Computed values

Compound  Symmetry  Functional  Remark  Result
W2CoIrSi2  R-3m, No. 166  r2SCAN+rVV10  -  unit cell volume (hexagonal axes) 283.5 Å³; number of atoms in the cell 18
Cs3NbAl2B3  P-62m, No. 189  PET-OMat-S (machine-learned potential)  -  unit cell volume 235.1 Å³; number of atoms in the cell 9
AlGaP2  Ima2, No. 46  GFN1-xTB (tight binding)  -  unit cell volume 701.5 Å³; number of atoms in the cell 32; volume per atom 21.92 Å³
CrTiCN  P4/mmm, No. 123  PET-OMat-S (machine-learned potential)  not the ground state  unit cell volume (Z = 1) 38.06 Å³
Mg4Zn2Te3S3  P1, No. 1  r2SCAN+D3(BJ)-ATM  -  unit cell volume (12 atoms) 311.2 Å³; volume per atom 25.93 Å³
Al3AsSeS2  Cm, No. 8  r2SCAN+rVV10  -  unit cell volume (Z = 2) 290.7 Å³
Cd2Mg3ZnS2Se4  P1  DFT-HSE06  -  unit cell volume (Z = 1) 305.0 Å³
La2Cu9In3  Pnnm, No. 58  DFT-r2SCAN  -  unit cell volume (56 atoms) 947.5 Å³; volume per atom 16.92 Å³
Bi2Sb2S3TeSe2  Cm, No. 8  PBE+D3(BJ)  -  unit cell volume 525.1 Å³; number of formula units Z 2; volume per atom 26.26 Å³
NbWReS6  Cm, No. 8  MACE-MPA-0+D3(BJ) (machine-learned potential)  -  unit cell volume (Z = 2) 327.3 Å³; volume per atom 18.18 Å³
Sb4Se3S3  Pmc21  r2SCAN+D4  -  unit cell volume 522.8 Å³; number of formula units Z 2
FeRh4AuGa2  P4/mmm, No. 123  DFT-PBEsol  -  unit cell volume 111.0 Å³; number of formula units Z 1